SrPuGe in P4/nmm, No. 129
functional: r²SCAN
optical dielectric constant (real part, 633 nm): 10
imaginary permittivity ε″ at 633 nm: 9.4

Zr2Ti5Ni2Al in P4/mbm
functional: r²SCAN
optical dielectric constant (real part, 633 nm): -1.1
imaginary permittivity ε″ at 633 nm: 26

TiMn2B2 in I4/mmm
functional: r²SCAN
optical dielectric constant (real part, 633 nm): 9.8
imaginary permittivity ε″ at 633 nm: 26

HfTa3Ga2 in Fmm2, No. 42
functional: r²SCAN
optical dielectric constant (real part, 633 nm): 5.4
imaginary permittivity ε″ at 633 nm: 22

Y4PtZn in F-43m, No. 216
functional: r²SCAN
optical dielectric constant (real part, 633 nm): 1.1
imaginary permittivity ε″ at 633 nm: 21

Sr2Au4In3Sn in P-4m2, No. 115
functional: r²SCAN
optical dielectric constant (real part, 633 nm): -14
imaginary permittivity ε″ at 633 nm: 14

ordered Hf0.25Zr0.75 in Pmm2, No. 25
functional: r²SCAN
optical dielectric constant (real part, 633 nm): -3.3
imaginary permittivity ε″ at 633 nm: 30

ordered YGaGe0.5Si0.5 in Amm2, No. 38
functional: r²SCAN
optical dielectric constant (real part, 633 nm): 1.9
imaginary permittivity ε″ at 633 nm: 28

RuRhPdPt in P4mm, No. 99
functional: r²SCAN
optical dielectric constant (real part, 633 nm): -30
imaginary permittivity ε″ at 633 nm: 30

Fe4Zn in Fmmm, No. 69
functional: r²SCAN
optical dielectric constant (real part, 633 nm): -5.6
imaginary permittivity ε″ at 633 nm: 17

Ba2ScCmO6 in Fm-3m
functional: r²SCAN
optical dielectric constant (real part, 633 nm): 2.8
imaginary permittivity ε″ at 633 nm: 1.6